{"formula": "CaTi₂O₄", "sg": "#63", "xc": "PBEsol+DMFT", "electronic specific-heat coefficient γ [mJ/(mol K²)]": 10.633}
{"formula": "NiAlCu3", "sg": "Cm", "xc": "PBEsol+DMFT", "electronic specific-heat coefficient γ [mJ/(mol K²)]": 5.450}
{"formula": "CuNiO₂", "sg": "#12", "xc": "PBEsol+DMFT", "electronic specific-heat coefficient γ [mJ/(mol K²)]": 35.804}
{"formula": "Nb6Pd7", "sg": "R-3m", "xc": "PBEsol+DMFT", "electronic specific-heat coefficient γ [mJ/(mol K²)]": 43.73}